Computed values

[PBEsol] trigonal Sr3Al3Si2SbO14 (P321): softest optical mode frequency at q = 0 (negative if unstable) = 67.51 1/cm, ε_∞ (isotropic average) = 3.144, polarization-averaged long-wavelength refractive index = 1.773, Δn (n_e − n_o) = 0.010
[SevenNet-l3i5 (machine-learned potential)] tetragonal Pt5GaP (P4/mmm), -3% uniaxial strain along [110]: softest optical mode frequency at q = 0 (negative if unstable) = 52.35 1/cm
[LDA] cubic ScAgCuIn (F-43m): softest optical mode frequency at q = 0 (negative if unstable) = 109.6 1/cm
[MACE-MPA-0 (machine-learned potential)] tetragonal Cu3BiO4 (I-42m): softest optical mode frequency at q = 0 (negative if unstable) = -83.23 1/cm
[PBEsol] Nb5Ga (P2/m) (remark: doubtful: it relaxed to a cell whose proportions differ from the given one's by over 8%): softest optical mode frequency at q = 0 (negative if unstable) = 95.34 1/cm
[MACE-MPA-0 (machine-learned potential)] tetragonal Mg2WAu3 (P4/mmm): softest optical mode frequency at q = 0 (negative if unstable) = 48.55 1/cm
[SevenNet-l3i5 (machine-learned potential)] ilmenite-type magnesium metastannate (R-3): softest optical mode frequency at q = 0 (negative if unstable) = 144.9 1/cm
[r2SCAN] GaAl4N2P3 (I-4m2), -2.4% biaxial strain in the (001) plane: softest optical mode frequency at q = 0 (negative if unstable) = 94.55 1/cm
[EAM (force field)] Ti3Cu2 (I4/mmm): softest optical mode frequency at q = 0 (negative if unstable) = 141.2 1/cm
[PBEsol] monoclinic CsNaZnS2 (C2/c): softest optical mode frequency at q = 0 (negative if unstable) = 29.44 1/cm, ε_∞ (isotropic average) = 4.335, polarization-averaged long-wavelength refractive index = 2.082
[r2SCAN] orthorhombic Pd4Ga (Cmmm), on the lattice of Pd4Si: softest optical mode frequency at q = 0 (negative if unstable) = 115.0 1/cm
[r2SCAN] rhombohedral CuGaW2O6 (R3), -0.8% biaxial strain in the (0001) plane: softest optical mode frequency at q = 0 (negative if unstable) = -213.5 1/cm
[AM05] hexagonal SrNiP (P-6m2): softest optical mode frequency at q = 0 (negative if unstable) = 129.5 1/cm
[MACE-MPA-0 (machine-learned potential)] hexagonal AuZn5 (P-62m), -1% biaxial strain in the (0001) plane: softest optical mode frequency at q = 0 (negative if unstable) = 52.54 1/cm
[PBEsol] tetragonal CaAgSi3 (I4mm): softest optical mode frequency at q = 0 (negative if unstable) = 95.08 1/cm, phonon-limited basal-plane resistivity at 300 K = 17.38 μΩ cm, 300 K lattice-scattering resistivity along c = 83.18 μΩ cm, electron-phonon coupling constant λ = 0.629, electron mean free path at 300 K = 7.432 nm
[MACE-MPA-0 (machine-learned potential)] tetragonal W2SO5 (P4mm), +1.5% biaxial strain in the (110) plane, other dimensions held (remark: doubtful: it relaxed to a cell whose proportions differ from the given one's by over 8%): softest optical mode frequency at q = 0 (negative if unstable) = 23.71 1/cm
[HSE06] antiperovskite Ca3SnO (Pm-3m), +1.5% biaxial strain in the (110) plane: softest optical mode frequency at q = 0 (negative if unstable) = 103.5 1/cm
[r2SCAN] trigonal Rb2PdF6 (P-3m1), on the lattice of K2PdF6: softest optical mode frequency at q = 0 (negative if unstable) = 98.44 1/cm, ε_∞ (isotropic average) = 2.626, polarization-averaged long-wavelength refractive index = 1.621, Δn (n_e − n_o) = -0.043
[PBEsol] monoclinic GaB3As2PSb (Cm): softest optical mode frequency at q = 0 (negative if unstable) = 110.4 1/cm
[PBEsol] tetragonal Ti2Pt (I4/mmm): softest optical mode frequency at q = 0 (negative if unstable) = 147.2 1/cm, phonon-limited basal-plane resistivity at 300 K = 17.83 μΩ cm, 300 K lattice-scattering resistivity along c = 26.19 μΩ cm, electron-phonon coupling constant λ = 0.428, electron mean free path at 300 K = 5.627 nm
[WC] rhombohedral SrYB2O6 (R-3): softest optical mode frequency at q = 0 (negative if unstable) = 94.94 1/cm
[PET-MAD-S 1.6+D3(BJ) (machine-learned potential)] hexagonal YHBrI (P63mc): softest optical mode frequency at q = 0 (negative if unstable) = 18.33 1/cm
[PET-OMat-S (machine-learned potential)] tetragonal NbIr2 (I4/mmm): softest optical mode frequency at q = 0 (negative if unstable) = 55.44 1/cm
[r2SCAN] cubic ZrRuFeSn (F-43m), +2.4% uniaxial strain along [110], other dimensions held: softest optical mode frequency at q = 0 (negative if unstable) = 177.2 1/cm